Within r2SCAN, tetragonal CaCu6Si2 in P4/mmm, no. 123 is found to have an E_hull of 27 meV/atom, a cohesive energy per atom of 4.08 eV/atom, a D(EF) of 0.27 per eV per atom, a band-structure Sommerfeld coefficient γ_band of 5.76 mJ/(mol K²) and a ρ of 6.27 g/cm³.
Within a learned potential, harmonic, at constant volume, without any electrons' part, on a structure that the potential relaxed and DFT didn't, rhombohedral BaSr3Te2Se2 in R-3m, no. 166 is found to have a MLIP harmonic CV(298 K) of 195.2 J/(mol K).
tetragonal MgIr2O6 in P42/mnm, no. 136 was studied in r2SCAN, where its phonon entropy at 50 K equals 6.3 J/(mol K), its phonon entropy at 100 K equals 27.0 J/(mol K), its phonon entropy at 200 K equals 82.8 J/(mol K), its phonon entropy at 298 K equals 138.6 J/(mol K), its phonon entropy at 600 K equals 267.3 J/(mol K) and its phonon entropy at 1000 K equals 375.3 J/(mol K).
Within r2SCAN, K4IO6 in R-3c is found to have an E_hull of 39 meV/atom, a cohesive energy per atom of 3.20 eV/atom, a D(EF) of 0.52 per eV per atom, a band-structure Sommerfeld coefficient γ_band of 13.5 mJ/(mol K²), a ρ of 3.23 g/cm³ and a ΔEf with SOC of -1.220 eV/atom.
tetragonal Sr2Bi in I4/mmm, no. 139 was studied in r²SCAN+rVV10, where its phonon entropy at 50 K equals 31.8 J/(mol K), its phonon entropy at 100 K equals 72.0 J/(mol K), its phonon entropy at 200 K equals 120.6 J/(mol K), its phonon entropy at 298 K equals 149.7 J/(mol K), its phonon entropy at 600 K equals 201.6 J/(mol K) and its phonon entropy at 1000 K equals 239.7 J/(mol K).
rhombohedral IrRu in R-3m, no. 166 was studied in PBEsol+DMFT, where its electronic specific heat coefficient equals 4.878 mJ/(mol K²).
Within r2SCAN, Fe13Ir3 in Amm2 is found to have an E_hull of 31 meV/atom, a cohesive energy per atom of 5.23 eV/atom, a D(EF) of 0.41 per eV per atom, a band-structure Sommerfeld coefficient γ_band of 15.5 mJ/(mol K²), a ρ of 10.88 g/cm³ and a ΔEf with SOC of -0.103 eV/atom.
YScIrCu in F-43m was studied in r2SCAN, where its E_hull equals 58 meV/atom, its cohesive energy per atom equals 5.42 eV/atom, its D(EF) equals 0.57 per eV per atom, its band-structure Sommerfeld coefficient γ_band equals 5.40 mJ/(mol K²), its ρ equals 8.73 g/cm³ and its ΔEf with SOC equals -0.623 eV/atom.
Within r2SCAN, cubic CaPd4Ag in F-43m, no. 216 is found to have an E_hull of 16 meV/atom, a cohesive energy per atom of 3.95 eV/atom, a D(EF) of 0.59 per eV per atom, a band-structure Sommerfeld coefficient γ_band of 8.40 mJ/(mol K²) and a ρ of 9.01 g/cm³.
Ta3V3In2 in I4mm was studied in PBEsol+DMFT, where its electronic specific heat coefficient equals 15.496 mJ/(mol K²).
Ca9Sn3N2 in P-3m1 was studied in r2SCAN, where its E_hull equals 0.0 meV/atom, its cohesive energy per atom equals 3.64 eV/atom, its D(EF) equals 0.47 per eV per atom, its band-structure Sommerfeld coefficient γ_band equals 15.7 mJ/(mol K²), its ρ equals 3.44 g/cm³ and its ΔEf with SOC equals -0.922 eV/atom.
Within r2SCAN, amorphous Co-B-Mo-Ga (12 at.% B, 8 at.% Mo and 5 at.% Ga, balance Co) (remark: a learned potential made the glass; some cells are partly ordered) is found to have a S_vib(300 K) of 3.34 k_B per atom and a ZPE of 42.4 meV/atom.